First-principles data

| crystal | space group | system | functional | result |
|---|---|---|---|---|
| tetragonal SrMgSF2 | P4mm | - | r2SCAN meta-GGA | electric field gradient Vzz at F 4.43 ×10²¹ V/m²; EFG asymmetry (F) 0.04 |
| BiScO3 | Pnma | - | r2SCAN meta-GGA | average phonon frequency of the Bi atoms 95 cm^-1; average phonon frequency of the Sc atoms 274 cm^-1; average phonon frequency of the O atoms 359 cm^-1 |
| C10H14B2CdCl4N2O4 | P-1 | electrons | HSE06+SOC | thermopower S with 1e+18 carriers/cm³ at 600 K -703 μV/K; thermopower S with 1e+19 carriers/cm³ at 600 K -504 μV/K; thermopower S with 1e+20 carriers/cm³ at 600 K -307 μV/K; thermopower S with 1e+21 carriers/cm³ at 600 K -115 μV/K |
| rhombohedral Mg2ZrSnO6 | R3 | - | r2SCAN meta-GGA | main Raman peak position 452 cm^-1; area percentage of the strongest Raman peak 17; scattering efficiency of the strongest Raman line 41 ×10⁻⁹ per cm per sr; Raman efficiency (total) 240 ×10⁻⁹ per cm per sr; directionally averaged high-frequency permittivity 3.84 |